DFT results

Q: What does PBEsol+DMFT at 600 K, paramagnetic give for rhodium vanadium oxide (Rh₃V₂O₁₀) [P2₁/c, No. 14]?
A: The largest instantaneous local moment along one axis by DMFT is 1.41 μB, the paramagnet's largest lasting local moment along one axis by DMFT is 0.22 μB and the paramagnet's gap by DMFT is 0.0 eV.